Computed values

Ga₂AlP₂Sb [I-4m2]
functional: DFT-LDA
volume: 22.3 Å^3/atom